DFT results

| compound | space group | case | method | remark | result |
|---|---|---|---|---|---|
| RuNiTi4 | No. 123 | - | DFT (r2SCAN) | - | 450 nm reflectance 54 %; 550 nm reflectance 57 %; 633 nm reflectance 57 %; 650 nm reflectance 57 % |
| Cu on F-terminated diamond(110) | - | - | r2SCAN with HSE06 band edges | this method failed its lab check | n-type barrier height 0.90 eV; p-type barrier height 4.40 eV |
| non-crystalline Si42.86N57.14 | - | Ti_i center, mean value for the sites sampled | hybrid DFT (HSE06) | this method failed its lab check in oxides; a learned potential made the glass | charge-state transition level (3+/+) referenced to the VBM 1.59 eV; charge-state transition level (3+/+) under the CBM 2.62 eV; charge-state transition level (2+/0) referenced to the VBM 2.25 eV; charge-state transition level (2+/0) under the CBM 1.96 eV |
| a-Ni61Pt22B17 | - | - | DFT (r2SCAN) | a learned potential made the glass | harmonic specific heat at 500 K 0.294 J g⁻¹ K⁻¹; harmonic specific heat at 600 K 0.298 J g⁻¹ K⁻¹ |
| SnBaAs | No. 11 | - | DFT (r2SCAN) | - | volume 33 Å³/atom |
| FeBiO4 | No. 109 | at a temperature of 600 K | r2SCAN+U | - | phonon thermal conductivity (κph) 5.2 W/(m K); isotopically pure κph 5.2 W/(m K); lattice thermal conductivity of a polycrystal with 100 nm grains 3.9 W/(m K); thermal diffusivity of the lattice 1.6 mm²/s; volumetric specific heat at constant volume 3.19 MJ/(m³ K); heat-capacity-weighted anharmonic phonon linewidth as a percentage of frequency 4.1 |
| Pt4Rh5Ti4 | No. 87 | - | DFT (r2SCAN) | - | total DOS at the Fermi energy calculated with SOC 0.65 per eV per atom; binding energy per atom relative to free atoms (SOC included) 5.87 eV/atom |
| Mo5S16 | No. 1 | (001)-oriented surface | r2SCAN+rVV10 | - | γ_surf 0.1 J m⁻² |
| ReTa4Te10 | No. 8 | - | r2SCAN-L | doubtful: it includes the strain energy of another functional's geometry | enthalpy of formation -0.3 eV/atom |
| SnAg2GeS4 | No. 31 | at a temperature of 300 K | DFT (r2SCAN) | - | phonon thermal conductivity (κph) 0.80 W/(m K); isotopically pure κph 0.80 W/(m K); lattice thermal conductivity of a polycrystal with 100 nm grains 0.60 W/(m K); thermal diffusivity of the lattice 0.49 mm²/s; volumetric specific heat at constant volume 1.64 MJ/(m³ K); heat-capacity-weighted anharmonic phonon linewidth as a percentage of frequency 6.0 |
| Bi5Zn2Ca5 | No. 12 | - | r2SCAN+rVV10 | - | volume 29 Å³/atom |
| Ti3AlC2 on AlGaSb2(001) | - | - | r2SCAN with HSE06 band edges | this method failed its lab check | n-type barrier height 0.54 eV; p-type barrier height 0.31 eV |
| AgKTeCl6 | No. 149 | - | r2SCAN+rVV10 | - | EFG Vzz (Te) -0.22 ×10²¹ V/m²; (Vxx − Vyy)/Vzz at the Te site 0.02; EFG Vzz (Cl) 15.9 ×10²¹ V/m²; (Vxx − Vyy)/Vzz at the Cl site 0.34; Cl quadrupolar coupling constant CQ (absolute value) 31.4 MHz; highest pure quadrupole resonance frequency of chlorine 16.0 MHz |
| PuSrN2 | No. 166 | - | DFT (r2SCAN) | - | average net Bader charge per Sr atom 1.42 e; average net Bader charge per Pu atom 1.97 e; average net Bader charge per N atom -1.69 e |
| CuAuTeSe3 | P21/m | holes | HSE06 + spin-orbit coupling | - | thermopower at 300 K for a doping level of 1e+18 cm⁻³ 424 μV/K; thermopower at 300 K for a doping level of 1e+19 cm⁻³ 232 μV/K; thermopower at 300 K for a doping level of 1e+20 cm⁻³ 84 μV/K |
| In4Te2S | No. 58 | temperature: 300, bands: hse06, carriers: electrons, doping: 19 | AMSET without the carriers' screening of phonons (r2SCAN's bands fitted to HSE06's, with spin-orbit coupling) | - | μe (AMSET, 300 K) 123 cm2/V·s; AMSET electron mobility along the second-best axis at 300 K 93 cm2/V·s; polar optical phonon (POP) fraction of intrinsic electron scattering at 300 K 98 %; electron POP scattering rate at 300 K (undoped crystal) 58.7 per ps; AMSET carrier mobility at an n-type doping level of 10¹⁹ cm⁻³ and T = 300 K 102 cm2/V·s; AMSET n-type conductivity at 300 K for n = 10¹⁹ cm⁻³ 164 S/cm |
| CdGeAsP | I212121 | O on P's site | r2SCAN with HSE06 band edges | - | charge-state transition level (+/-) referenced to the VBM 0.70 eV; charge-state transition level (+/-) under the CBM 0.35 eV |
| Cu2Li3HP4O14 | No. 2 | - | r2SCAN+U | - | magnetization M 0.0 μB/atom |
| AlPt2 | No. 139 | - | DFT (PBEsol) | - | incompressibility 229 GPa |
| SbOCl | No. 14 | (010)-oriented surface, Sb-terminated, with O beneath, from the bulk band edges | DFT (r2SCAN) | - | conduction band minimum below the vacuum level 2.9 eV |
| ordered YMg0.25Zn0.75 | No. 47 | - | DFT (r2SCAN) | - | volume-normalised absorption cross-section of a small spherical particle in water over 400–700 nm 17 μm²/μm³; volume-normalised absorption cross-section of a small spherical particle in water over 700–1350 nm 6.5 μm²/μm³ |
| Sr2ZnReO6 | I4/m | at 300 K | DFT (r2SCAN) | - | size of cubic forces relative to harmonic forces in per cent for classical thermal motion 16; percentage contribution of four-phonon processes to the scattering of heat-carrying phonons 14; percentage contribution of tunneling to thermal conductivity 26 |
| Sn2ZrBa3O9 | No. 123 | P = 3 GPa | hybrid DFT (HSE06) | - | computed bandgap 3.3 eV |
| D1a Ni4W | - | - | DFT (r2SCAN) | - | incompressibility 263 GPa |